Computed values

Hg₃CdS₄ (space group P4̄3m, #215) by PET-MAD-S 1.6 (machine-learned potential) -> volume of the conventional unit cell (8 atoms) 207.7 Å³
CuTi (space group R3̄m, #166) by PET-MAD-S 1.6 (machine-learned potential) -> volume of the conventional unit cell (hexagonal axes) 84.41 Å³, number of atoms in the cell 6, volume per atom 14.07 Å³
Sn₄AuNi₂ (space group R3̄m, #166) by PET-OMat-S (machine-learned potential) -> volume of the conventional unit cell (hexagonal axes) 427.3 Å³, number of formula units Z 3, volume per atom 20.35 Å³
TaSe₂ (space group R3̄m, #166) by r2SCAN+D3(BJ) -> volume of the conventional unit cell (hexagonal axes, Z = 3) 201.4 Å³
Sn₂ScMg (space group P4/mmm, #123) by HSE06 -> volume of the conventional unit cell 90.76 Å³, number of formula units Z 1
Mn₂SrP₂F (space group I4/mmm, #139) by r2SCAN -> volume of the conventional unit cell 448.1 Å³, number of atoms in the cell 24
NiCoPt₁₀ (space group P2/m, #10) by PET-OMat-S (machine-learned potential) (remark: not the ground state) -> volume of the conventional unit cell 181.9 Å³, number of formula units Z 1
ScBiSe₃ (space group P2₁/m, #11) by r2SCAN+rVV10 -> volume of the conventional unit cell (Z = 4) 556.6 Å³